DFT results

ordered Mg0.5Hg0.5Te (Pmc2_1, no. 26); HSE06 with spin-orbit coupling; computed bandgap: 1.22 eV
BiZnCoO5 (P2_1/c, no. 14); r2SCAN+U; Co spin moment magnitude (with SOC): 2.86 μB
SrGa2P2 (P6_3/mmc, no. 194), temp. 300 K; r2SCAN meta-GGA; 50% thermal conductivity accumulation frequency at 100 nm grain size: 90 cm-1; 90% thermal conductivity accumulation frequency at 100 nm grain size: 152 cm-1
L12 Fe3Ga, double counting: fixed, bands: pbesol, kelvin: 600; PBEsol+DMFT at 600 K with a fixed double counting; minimum of the magnetic-ion character at the VBM and at the CBM (DMFT, 0 if gapless or if the gap is set by a wide band): 0.00 %; average long-lived magnetic moment of the Fe atoms from DMFT: 1.74 μB
GeSiSe3 (C2/m, no. 12); r2SCAN+D4; computed bandgap: 1.10 eV
SrSn4(PO4)6 (R-3, no. 148); r2SCAN meta-GGA; Pugh ratio (K/G): 1.36; longitudinal sound velocity: 5.86 km s⁻¹; transverse sound velocity: 3.57 km s⁻¹; v_m: 3.95 km s⁻¹; Debye characteristic temperature: 495 K; theoretical minimum κ_L: 1.3 W/(m K)
NaI3O8 (P-4, no. 81), native O interstitial, in equilibrium with the competing phases the host would decompose into; r2SCAN with HSE06 band edges; defect formation energy at the valence band maximum (q = -1): 3.94 eV; defect formation energy at the valence band maximum (q = -2): 5.85 eV
Sc2Ru3Al (Cmmm, no. 65); r2SCAN meta-GGA; interband imaginary permittivity ε″ at 0.5 eV: 66; interband imaginary permittivity ε″ at 0.75 eV: 37; interband imaginary permittivity ε″ at 1 eV: 30; interband imaginary permittivity ε″ at 1.25 eV: 17; interband imaginary permittivity ε″ at 1.5 eV: 11; interband imaginary permittivity ε″ at 2 eV: 7.4
WIr3 in contact with GaN(0001); r2SCAN with HSE06 band edges (remark: this method failed its lab check); Φ_Bn: 1.61 eV; Φ_Bp: 1.54 eV
FeV(PO4)2F2 (P-1, no. 2), temp. 300 K; r2SCAN+U; median heat-carrier speed in the most thermally conductive direction: 2.9 km s⁻¹; median lifetime of the phonons responsible for heat conduction along the easiest heat-flow direction: 7.1 ps
Ti3NS3 (P2_1/m, no. 11); r2SCAN meta-GGA; nearest-neighbour Ti–N distance: 2.09 Å; nearest-neighbour Ti–S distance: 2.36 Å
Zn3BeS4 (I-42m, no. 121), vacancy on the Zn sublattice, site 2a: 0 0 0; r2SCAN with HSE06 band edges; unpaired electron number in the q = +2 state: 0.00; unpaired electron number in the q = -1 state: 1; unpaired electron number in the q = -2 state: 0.00
Cu5Au5Sn2 (P2, no. 3); HSE06 hybrid DFT; computed bandgap: 0.00 eV
AgCu2TaSe4 (P-42m), electrons; HSE06 + spin-orbit coupling; (S²σ/τ)_max at room temperature: 12 ×10¹⁰ W/(m K² s); (S²σ/τ)_max at T = 600 K: 25 ×10¹⁰ W/(m K² s); (S²σ/τ)_max at T = 900 K: 33 ×10¹⁰ W/(m K² s)
Y3HfFe8 (R3m, no. 160); r2SCAN meta-GGA; ħω_p: 2.71 eV; root-mean-square Fermi velocity: 2.56 ×10⁵ m/s; product of electrical resistivity ρ and carrier mean free path λ: 24.1 ×10⁻¹⁶ Ω m²; minimum plasma energy ħω_p: 2.70 eV; ħω_p (max): 2.72 eV; product of resistivity and electron mean free path along the most favourable axis: 23.9 ×10⁻¹⁶ Ω m²
TiVN2 (R-3m, no. 166), -2.4% [11-20] uniaxial strain; GFN1-xTB (tight binding); volume: 8.3 Å^3/atom